With r2SCAN meta-GGA, we obtain for amorphous SiO2/largely crystalline HfO2 with a mixed oxide layer of 75% Ge and 25% Ba (remark: a learned potential made the glass) a threshold shift of -0.513 V, an added thickness of 2.771 Å and an energy per cation from its crystalline oxide of -0.357 eV.

With r2SCAN meta-GGA, we obtain for a stack with a mixed oxide of beryllium (75%) and zirconium (25%) between amorphous SiO2 and amorphous HfO2 (remark: a learned potential made the glass) a threshold shift of 0.096 V, an added thickness of 1.48 Å and an energy per cation from its crystalline oxide of 0.473 eV.

Calculations on a-SiO2/largely crystalline HfO2 with an oxide layer holding 3.6×10¹⁴ Zr cations per cm² with r2SCAN meta-GGA (remark: a learned potential made the glass; this method failed its lab check) yield a threshold shift of -0.005 V, an added thickness of 1.338 Å and an energy per cation from its crystalline oxide of 0.443 eV.